Calculated properties

| compound | space group | functional | unit cell volume [Å³] | number of atoms in the cell |
|---|---|---|---|---|
| Bi₂Hg₃ | Pn3̄m | SevenNet-0 (machine-learned potential) | 360.0 | 10 |